Calculated properties

Crystal, Symmetry, Case, Theory, Remark, Result
K2TlCl3, #71, (100) in-plane biaxial strain of +1.5%, DFT (PBEsol), -, strain energy per atom 1.417 meV atom⁻¹; avg. in-plane stress (+ = tension) 0.480 GPa
Ge2Si5H2, #63, -, r2SCAN+D4, -, interlayer slip barrier per unit area 2.24 meV/Å²; sliding barrier ΔE_slide (larger value if there are two inequivalent gaps) 2.24 meV/Å²
V8C2N, #12, -, r2SCAN meta-GGA, -, principal EFG component Vzz at the C site 1.20 ×10²¹ V/m²; carbon electric field gradient (EFG) asymmetry parameter 0.72; principal EFG component Vzz at the N site -1.31 ×10²¹ V/m²; nitrogen electric field gradient (EFG) asymmetry parameter 0.24; absolute value of eQV_zz/h at the nitrogen nucleus 0.650 MHz; highest N NQR frequency 0.526 MHz
Cs2KCeF6, Fm-3m, -, HSE06 hybrid DFT, -, highest Ce on-site moment magnitude within atom-centered spheres 0.93 μ_B
amorphous Sb29Te71, -, -, r2SCAN+rVV10, a learned potential made the glass, mass density 5.87 g/cm3
Ti2CoIr2PdAl2, #115, -, r2SCAN meta-GGA, -, modulus of rigidity (G) 73.6 GPa; modulus of elasticity in tension 198 GPa; negative ratio of transverse to axial strain 0.34; ρ 10.3 g/cm3; hydrostatic bulk modulus 209 GPa; universal anisotropy 2.1
Cu12Ga5Al7S24, #1, "gap: HSE06, wavelength: 589, thickness: 500", "r2SCAN with independent particles and HSE06's gap, at 589 nm", -, refractive index at 589 nm (for photon energies below the direct gap) 2.58; refractive-index anisotropy Δn at 589 nm (when below the direct energy gap) 0.042
FePd2Pt5, #139, -, r2SCAN meta-GGA, -, net spin moment 0.74 μ_B/atom
KBaP, #216, -, PBEsol+D3(BJ), -, modulus of rigidity (Hill average) 12.48 GPa; polycrystalline Young's modulus (Hill) 32.74 GPa; elastic constant C11 52.37 GPa; elastic constant C12 17.35 GPa; elastic constant C44 9.92 GPa
Ba2Sr4Sb3O2, #139, -, r2SCAN+rVV10, -, spectral width of the hyperbolic regime 0.00 eV; mean imaginary dielectric constant ε₂ due to interband transitions at wavelengths of 800 to 2500 nm 4.0
Y2Ni4RhSi3, #115, -, r2SCAN meta-GGA, -, heat of formation -0.74 eV/atom
amorphous In59Hf30Sn11 oxide, -, -, r2SCAN+rVV10, a learned potential made the glass, "vibrational specific heat (harmonic, T = 500 K) 0.378 J g⁻¹ K⁻¹; vibrational specific heat (harmonic, T = 600 K) 0.389 J g⁻¹ K⁻¹"
K2TlYF6, #146, -, r2SCAN meta-GGA, -, per-atom electron population of the occupied Y(4d) states 1.0; centroid of the occupied Y 4d PDOS (E_VBM = 0) -2.79 eV; per-atom electron population of the occupied F(2p) states 5.7; centroid of the occupied F 2p PDOS (E_VBM = 0) -2.22 eV
BaPd2Sn, #59, -, r2SCAN+rVV10, -, volume per atom 25.4 Å3/atom
"Pm-3n V3Ge(100) on Fm-3m Pb(100), fit 3", -, -, r2SCAN+rVV10, -, work of separation 2.13 J/m²; shortest distance across the interface 2.80 Å; work function difference (V3Ge minus Pb) -0.127 eV
PbTiO3, C2/c, "F on O's site, site 8f at 0.14 0.22 0.85, in the growth that favours it most", r2SCAN with HSE06 band edges, further charges may be stable, formation energy at the VBM for charge state +1 -2.14 eV; formation energy at the VBM for charge state 0 0.98 eV; formation energy at the VBM for charge state -1 5.00 eV
Ca5Ag2Al, #140, -, r2SCAN meta-GGA, -, R(450 nm) 69 %; R(550 nm) 70 %; R(633 nm) 71 %; R(650 nm) 71 %
CdSbS2Br, #12, -, r2SCAN+rVV10, -, modulus of rigidity (G) 22 GPa; modulus of elasticity in tension 55 GPa
InSnVCl6, P312, -, r2SCAN+U+rVV10, -, energy above hull (E_hull) 137 meV atom⁻¹; ρ 3.16 g/cm3; ΔEf with SOC -1.201 eV/atom
Nd2O2Se, #164, -, r2SCAN meta-GGA, -, √⟨u²⟩ per Cartesian component for Nd at 298 K 0.067 Å; √⟨u²⟩ per Cartesian component for O at 298 K 0.079 Å; √⟨u²⟩ per Cartesian component for Se at 298 K 0.077 Å
CdSnGeAsP, #1, -, r2SCAN meta-GGA, "may be too low, without LO-TO splitting", maximum phonon wavenumber 329 cm⁻¹
Mg3ZnO4, #221, -, r2SCAN meta-GGA, -, self-trapping energy for holes 0.10 eV; energy of the self-trapped hole level above the valence band maximum 1.13 eV
Tl8In6Se11, #8, (010)-oriented surface, r2SCAN+rVV10, -, surface energy 0.44 J/m²
half-Heusler YbPtSb, -, -, r2SCAN meta-GGA, -, interband part of Im ε(ω) at a photon energy of 0.5 eV 28; interband part of Im ε(ω) at a photon energy of 0.75 eV 14; interband part of Im ε(ω) at a photon energy of 1 eV 9.2; interband part of Im ε(ω) at a photon energy of 1.25 eV 5.1; interband part of Im ε(ω) at a photon energy of 1.5 eV 3.1; interband part of Im ε(ω) at a photon energy of 2 eV 4.3
TiPdAl, #194, -, HISS, -, mean density of states in a window of roughly ±0.4 eV centred on EF 0.471 states/eV per atom
Al2Se5, #12, p-type conduction, r2SCAN + spin-orbit coupling, -, largest ratio of power factor to scattering time at 300 K 9.6 ×10¹⁰ W/(m K² s); largest ratio of power factor to scattering time at 600 K 22 ×10¹⁰ W/(m K² s); largest ratio of power factor to scattering time at 900 K 34 ×10¹⁰ W/(m K² s)
La2CdPdO6, #14, -, r2SCAN meta-GGA, -, energy above hull (E_hull) 0.0 meV atom⁻¹; cohesive energy Ec 5.34 eV/atom; ρ 7.26 g/cm3
NaPN2, #227, -, DFT (PBEsol), -, ρ 2.695 g/cm3; avg. NN distance rNN 1.967 Å; length of lattice vector a 7.393 Å; average of the 20 shortest interatomic distances from the Na site 3.119 Å
Zn3(AsO4)2, P21/c, "interstitial H, in the growth that favours it most", r2SCAN with HSE06 band edges, further charges may be stable, formation energy at the VBM for charge state +1 -1.91 eV; formation energy at the VBM for charge state -1 5.95 eV
CsGd2F7, #65, -, r2SCAN shifted to the HSE06 gap, -, "refractive index at 589 nm for light polarized along a 1.49; n (E ∥ b, λ = 589 nm) 1.48; nc(589 nm) 1.48"
ErCmS3, #63, -, r2SCAN shifted to the HSE06 gap, -, zero-frequency electronic refractive index 2.59; electronic contribution to the dielectric constant 6.72; real part of the complex refractive index at 589 nm 2.80; optical birefringence (λ → ∞) 0.103; birefringence Δn at 589 nm 0.139; photon energy hν at the 1 per micron onset of direct absorption 2.61 eV
3R-Nb2CS2, -, -, vdW-DF-cx, -, mean density of states in a window of roughly ±0.2 eV centred on EF 0.324 states/eV per atom